DFT results

According to r²SCAN, trigonal PbAlIO6 in #149 has a bulk modulus of 112 GPa.